First-principles data

Crystal, Symmetry, Functional, Result
Pb₃P₆O₆N₈, P3̄, r²SCAN, principal component of the electric field gradient at the phosphorus site 4.39 ×10²¹ V/m²; phosphorus electric field gradient (EFG) asymmetry parameter 0.22; principal component of the electric field gradient at the oxygen site 7.87 ×10²¹ V/m²; oxygen electric field gradient (EFG) asymmetry parameter 0.23; absolute value of eQV_zz/h at the oxygen nucleus 4.87 MHz; highest NQR transition frequency for O 1.45 MHz
FeRu₄Ir₄, I4/mmm, r²SCAN, principal component of the electric field gradient at the iron site 0.51 ×10²¹ V/m²; iron electric field gradient (EFG) asymmetry parameter 0.00; principal component of the electric field gradient at the ruthenium site 2.05 ×10²¹ V/m²; absolute value of eQV_zz/h at the ruthenium nucleus 22.8 MHz; highest NQR transition frequency for Ru 6.84 MHz
ZnPbP₁₄, Pnma, r²SCAN, principal component of the electric field gradient at the zinc site 2.57 ×10²¹ V/m²; zinc electric field gradient (EFG) asymmetry parameter 0.93; absolute value of eQV_zz/h at the zinc nucleus 7.60 MHz; highest NQR transition frequency for Zn 2.03 MHz; principal component of the electric field gradient at the lead site -34.0 ×10²¹ V/m²; lead electric field gradient (EFG) asymmetry parameter 0.07
arsenic monoselenide, Pmma, r²SCAN+rVV10, principal component of the electric field gradient at the arsenic site 11.7 ×10²¹ V/m²; arsenic electric field gradient (EFG) asymmetry parameter 0.84; absolute value of eQV_zz/h at the arsenic nucleus 87.9 MHz; highest NQR transition frequency for As 48.9 MHz; principal component of the electric field gradient at the selenium site -47.8 ×10²¹ V/m²; selenium electric field gradient (EFG) asymmetry parameter 0.27
SnSbSe₄, C2/m, r²SCAN+rVV10, principal component of the electric field gradient at the tin site 0.25 ×10²¹ V/m²; tin electric field gradient (EFG) asymmetry parameter 0.88; principal component of the electric field gradient at the antimony site 1.72 ×10²¹ V/m²; antimony electric field gradient (EFG) asymmetry parameter 0.32; absolute value of eQV_zz/h at the antimony nucleus 22.6 MHz; highest NQR transition frequency for Sb 6.65 MHz
YNiGaAl₃, Cmcm, r²SCAN, principal component of the electric field gradient at the yttrium site 6.26 ×10²¹ V/m²; yttrium electric field gradient (EFG) asymmetry parameter 0.06; principal component of the electric field gradient at the nickel site 2.17 ×10²¹ V/m²; nickel electric field gradient (EFG) asymmetry parameter 0.47; absolute value of eQV_zz/h at the nickel nucleus 8.50 MHz; highest NQR transition frequency for Ni 4.40 MHz
Y4PtAsSe2, P2/m, r²SCAN, principal component of the electric field gradient at the arsenic site -1.22 ×10²¹ V/m²; arsenic electric field gradient (EFG) asymmetry parameter 0.91; absolute value of eQV_zz/h at the arsenic nucleus 9.19 MHz; highest NQR transition frequency for As 5.18 MHz
Na₂CaUTe₄, P2/m, r²SCAN+rVV10, principal component of the electric field gradient at the calcium site 0.43 ×10²¹ V/m²; calcium electric field gradient (EFG) asymmetry parameter 0.21; absolute value of eQV_zz/h at the calcium nucleus 0.420 MHz; highest NQR transition frequency for Ca 0.089 MHz